With MS2, we obtain for ZnSiP2 (Pna21) (+1.5% uniaxial strain along [100]) a calculated band gap of 1.92 eV. Measurements on unstrained ZnSiP2 (chalcopyrite, I-42d) find a band gap of 2.1 eV.

With DD-RSH-CAM, we obtain for the S_O defect in kappa-aluminum(III) oxide (site 4a at 0.02 0.82 0.13) (remark: further charges may be stable) a transition level above valence band (+4/+2) of 2.51 eV, a transition level below conduction band (+4/+2) of 6.57 eV, a transition level above valence band (+2/0) of 3.01 eV and a transition level below conduction band (+2/0) of 6.07 eV.

Calculations on Mn3Ir (P4/mmm) with r2SCAN yield a site moments (Ir) of 0.56 μB.

Calculations on Mg on Al's site in ZnAl2Se4 (I-4) (site 2b at 0 0 0.5) with r2SCAN with HSE06 band edges (remark: further charges may be stable) yield a zero phonon line (electron capture at charge 0) of 2.51 eV, a relaxation energy (electron capture at charge 0) of 0.57 eV, a mean phonon energy (electron capture at charge 0) of 26 meV, a lower bound on the Huang Rhys factor (electron capture at charge 0) of 22.1, a classical barrier to nonradiative capture (electron capture at charge 0) of 1.64 eV and an emission peak if radiative (electron capture at charge 0) of 1.94 eV.

Calculations on Ga₃Cu₂Hf₂ (C2/m) with r2SCAN yield an electrons per atom (filled shells, Ga 4p) of 2.5 and a band centre from the Fermi level (filled shells, Ga 4p) of -3.72 eV.

Calculations on USm₂N₄ (Pbam) with r2SCAN (remark: 4f levels left out) yield an energy above hull of 0.0 meV/atom and a density of 9.44 g/cm³.

Calculations on PbSi₆C₂Ge₅ (R3m) with r2SCAN+rVV10 yield a density of states within about 0.4 eV of the Fermi level of 0.069 states/eV per atom.

Calculations on Co₃Fe₂Mn (P4/mmm) (+1.2% biaxial strain in the (110) plane) with MEAM (force field) yield a volume of 11.7 Å³ per atom.

With MS-B86bl, we obtain for Al₆TaTi (C2/m) a density of states within about 0.2 eV of the Fermi level of 0.310 states/eV per atom.

With BLYP, we obtain for Al₃NiY₃Ge₂ (P6̄2m) (remark: doubtful: it includes the strain energy of another functional's geometry) a formation energy of -0.72 eV per atom.

With HSE06, we obtain for CuYSeS (P3m1) a volume of 22.1 Å³ per atom.

With LDA, we obtain for a (311)-oriented surface of fluorite-type In₂Pt (3.8 Å film) a work function of 3.85 eV.

With r2SCAN, we obtain for SrYNi2As2 (P-3m1) a states at the Fermi level of 0.28 per eV per atom.

Calculations on the Mössbauer hyperfine parameters of 193Ir in Ir₃Sc₃Ge₂Si (P6̄2m) with r2SCAN yield an isomer shift against Ir metal (Ir) of 0.01 mm/s.

With PBEsol, we obtain for ThSrCl₆ (R3̄) a calculated smallest direct gap of 4.834 eV.

With r2SCAN+rVV10, we obtain for MoO2Cl2 (Pmm2) a mean Bader charge (Mo) of 2.67 e, a mean Bader charge (O) of -0.93 e and a mean Bader charge (Cl) of -0.41 e.

Calculations on Pd₄Sb (I4/m) with r2SCAN yield a resistivity times mean free path along worst axis of 10.5 ×10⁻¹⁶ Ω m².

With r2SCAN, we obtain for FeY₂B₁₀ (Pbam) a plasma frequency of 2.46 eV, a rms Fermi velocity of 4.24 ×10⁵ m/s, a resistivity times mean free path of 35.9 ×10⁻¹⁶ Ω m², a lowest plasma frequency of 1.89 eV, a highest plasma frequency of 3.05 eV and a resistivity times mean free path along best axis of 23.9 ×10⁻¹⁶ Ω m².

Calculations on ReGaO₅ (Pnma) with r2SCAN yield a volume of 21.6 Å³ per atom.

Calculations on Ir₃MnY₂Si₄ (P4̄m2) with r2SCAN (remark: metallic, and in good metals electrons carry most of the heat) yield a bulk over shear modulus of 2.97, a longitudinal sound speed of 5.06 km/s, a transverse sound speed of 2.44 km/s, a mean sound speed of 2.74 km/s, a Debye temperature of 320 K and a minimum lattice thermal conductivity of 0.85 W/(m K).

With r2SCAN, we obtain for Pt₃BBi (C2/m) a formation energy of -0.21 eV per atom.

Calculations on AgPuS₂O₈ (C2/m) with r2SCAN+U yield a site moments (Pu) of 4.50 μB.

Calculations on Mo₂Si₂C (P6₃/mmc) with PET-OMAD-S (machine-learned potential) yield a lowest optical phonon at the zone centre (negative if imaginary) of 34.14 cm⁻¹.

Calculations on CuCeSrSe₄ (P2₁/m) with r2SCAN+rVV10 yield a largest spin moment within a sphere of 0.63 μB.